DFT results

formula & symmetry & theory & remark & result \\
\hline
Sc2InPAs2 & P-6m2 & SevenNet-l3i5 (machine-learned potential) & - & unit cell volume (Z = 1) 158.4 Å³; volume per atom 26.39 Å³ \\
CaMnTiN3 & C2/m & r2SCAN & - & unit cell volume 276.7 Å³; number of formula units Z 4 \\
Cu4SeCl4 & I-4 & r2SCAN+rVV10 & - & unit cell volume 372.2 Å³; number of formula units Z 2 \\
ScInGa2O6 & R3 & PBEsol & - & unit cell volume (hexagonal axes, 30 atoms) 325.4 Å³; volume per atom 10.85 Å³ \\
Ag2HgSnS2Se2 & Cm & TM & - & unit cell volume (Z = 4) 829.0 Å³ \\
orthorhombic copper cadmium germanium sulfide & - & HSE06 & - & unit cell volume 322.4 Å³; number of atoms in the cell 16; volume per atom 20.15 Å³ \\
NaTa6Nb2Ge8Sb8 & P4/nmm & r2SCAN+rVV10 & - & unit cell volume 968.0 Å³; number of formula units Z 2 \\
Ag3TeO3F3 & R3 & CAM-B3LYP & doubtful: it relaxed to a cell whose proportions differ from the given one's by over 8% & unit cell volume (hexagonal axes, Z = 3) 451.5 Å³; volume per atom 15.05 Å³ \\
HgAsO3 & P-31m & HSE06 & - & unit cell volume (10 atoms) 156.7 Å³; volume per atom 15.67 Å³ \\
C7H7N2SBr & C2/c & r2SCAN+D4 & - & unit cell volume 1742 Å³; number of formula units Z 8; volume per atom 12.10 Å³ \\
Ce3Te4 & I-43d & r2SCAN & - & unit cell volume 908.3 Å³; number of formula units Z 4 \\
AgMg2Ga & R3m & r2SCAN & - & unit cell volume (hexagonal axes) 226.0 Å³; number of atoms in the cell 12 \\